ZrCoNi2P (I-4m2, #119)
functional: r²SCAN+rVV10
conventional cell volume (60 atoms): 745.8 Å³

Ba6Mo3SeO18 (R3, #146)
functional: HSE06
unit-cell volume (hexagonal axes, 84 atoms): 1239 Å³

Mg3As2 (C2/m)
functional: SOGGA11
volume of the unit cell (Z = 6): 669.8 Å³

Fe3CoAl4 (P4/mmm)
functional: r2SCAN
unit cell volume (8 atoms): 98.00 Å³
volume per atom: 12.25 Å³

smithsonite (ZnCO3)
functional: HSE06
unit-cell volume (hexagonal axes, Z = 6): 283.8 Å³

IrSiS (P21/c, #14)
functional: r²SCAN+rVV10
cell volume: 189.8 Å³
number of atoms in the cell: 12
volume per atom: 15.82 Å³

corundum-type Mg4Ta2O9 (P-3c1, #165)
functional: r²SCANh
cell volume V: 320.7 Å³
number of formula units Z: 2
volume per atom: 10.69 Å³

Zn3O2S (P21, #4)
functional: r²SCAN+rVV10
unit-cell volume (Z = 12): 1031 Å³

CsLiAg2Br4 (I222, #23)
functional: r2SCAN
remark: doubtful: two programs disagree under PBEsol
unit cell volume: 517.8 Å³
number of atoms in the cell: 16

Cs2Hg3Pb2S8 (P-1, #2)
functional: r2SCAN
volume of the unit cell (15 atoms): 464.3 Å³

Be2CuAlTe4 (I-42m, #121)
functional: vdW-DF2
cell volume V: 435.8 Å³
number of atoms in the cell: 16

Hg4MnSe2Te3 (Imm2, #44)
functional: PET-OMat-S (machine-learned potential)
remark: not the ground state
volume of the conventional unit cell (Z = 2): 665.8 Å³

LaNiMn2N3 (Cmcm, #63)
functional: r2SCAN
cell volume V: 994.6 Å³
number of formula units Z: 12

PbNi3SnS2 (R-3m, #166)
functional: SevenNet-l3i5 (machine-learned potential)
unit cell volume (hexagonal axes, 21 atoms): 368.2 Å³

Ba6BiSb2Br3 (C2/m, #12)
functional: r2SCAN
unit cell volume (Z = 2): 1034 Å³

LaCoIn5 (P4/mmm, #123)
functional: PET-OMat-S (machine-learned potential)
unit-cell volume (Z = 1): 168.0 Å³

β-CdP2O6
functional: r2SCAN
cell volume V: 469.4 Å³
number of formula units Z: 4

Ba4SbTe2I (P2/m, #10)
functional: r²SCAN+rVV10
unit cell volume: 350.4 Å³
number of atoms in the cell: 8
volume per atom: 43.80 Å³

In2Sn7 (P-31m, #162)
functional: r2SCAN
unit cell volume: 245.3 Å³
number of atoms in the cell: 9

LuCo2B2 (I4/mmm, #139)
functional: r2SCAN
unit-cell volume: 110.3 Å³
number of atoms in the cell: 10

CdZn3S2Te2 (Cmm2, #35)
functional: Stillinger-Weber (force field)
unit cell volume: 405.0 Å³
number of formula units Z: 2

Bi2CrAlO6 (R3, #146)
functional: r2SCAN
volume of the unit cell (hexagonal axes): 346.0 Å³
number of formula units Z: 3

Hf2Ga3C4 (P63/mmc, #194)
functional: LDA
unit cell volume (18 atoms): 211.1 Å³

KCdI3 (Pnma)
functional: r2SCAN
cell volume: 772.4 Å³
number of atoms in the cell: 20